Simulation summary

Y₆C₂I₇ [C2/m]; r2SCAN+rVV10; conventional cell volume (Z = 2) 878.7 Å³
Ta₂WC₃ [P3̄m1]; PET-OMat-S (machine-learned potential); conventional cell volume 65.85 Å³; number of atoms in the cell 6; volume per atom 10.97 Å³
NaCd₁₁Zn₁₁BO₂₄ [P1]; B3LYP; conventional cell volume (Z = 1) 669.6 Å³
Zr₃InB₄ [Pmmm]; DFT-LDA; conventional cell volume 100.5 Å³; number of formula units Z 1
Hf₂CuN [Cmcm]; r2SCAN meta-GGA; conventional cell volume 229.9 Å³; number of formula units Z 4
W₂Mo₂Co [Cm]; r2SCAN meta-GGA; conventional cell volume 150.1 Å³; number of formula units Z 2; volume per atom 15.01 Å³
BeCu₂GeSe₄ [I4̄2m]; DFT (PBEsol); conventional cell volume (Z = 2) 319.2 Å³; volume per atom 19.95 Å³
NiTiW₃O₁₂ [R3̄]; HSE06 hybrid DFT; conventional cell volume (hexagonal axes) 1806 Å³; number of atoms in the cell 102
FeAlTiO5 [Cmc21]; r2SCAN+U; conventional cell volume 345.6 Å³; number of formula units Z 4
Cs2PdI3Br3 [P4/mmm]; r2SCAN meta-GGA; conventional cell volume 694.1 Å³; number of formula units Z 2; volume per atom 38.56 Å³
SrSnO₃ [R3̄]; HSE06 hybrid DFT; conventional cell volume (hexagonal axes, 30 atoms) 439.5 Å³
antiperovskite La₃InC; PET-OMat-S (machine-learned potential); conventional cell volume 144.0 Å³; number of formula units Z 1; volume per atom 28.80 Å³
In₃SnBi [C2/m]; r2SCAN+rVV10; conventional cell volume (Z = 4) 562.4 Å³
K2Al2V2O9 [P-3m1]; r2SCAN+U; conventional cell volume 238.4 Å³; number of atoms in the cell 15; volume per atom 15.89 Å³
InAlPSb [R3m]; HSE06 hybrid DFT; conventional cell volume (hexagonal axes, 24 atoms) 656.0 Å³
Hf₄Cu₇ZnSi₈ [P4̄2m]; r2SCAN meta-GGA; conventional cell volume 284.4 Å³; number of atoms in the cell 20; volume per atom 14.22 Å³
In₅P₂AsSb₂ [R3m]; r2SCAN meta-GGA; conventional cell volume (hexagonal axes) 898.3 Å³; number of formula units Z 3
ReMoO₆ [P4mm]; PET-OMAD-S (machine-learned potential); conventional cell volume 107.1 Å³; number of formula units Z 1; volume per atom 13.39 Å³
wurtzite CdTe [P63mc]; PET-OMAD-S (machine-learned potential); conventional cell volume 137.1 Å³; number of formula units Z 2
Fe6NO [R-3]; HSE06 hybrid DFT; conventional cell volume (hexagonal axes, Z = 3) 275.6 Å³
MoSnS4 [P-4m2]; DFT-LDA; conventional cell volume 111.8 Å³; number of formula units Z 1
Sc₅Ga₂N₇ [C2/m]; DFT (PBEsol); conventional cell volume (Z = 2) 300.3 Å³
W3Ag [P2/m]; MACE-MPA-0 (machine-learned potential); conventional cell volume 64.47 Å³; number of formula units Z 1; volume per atom 16.12 Å³
T-YTaO₄; r2SCAN meta-GGA; conventional cell volume (Z = 4) 296.2 Å³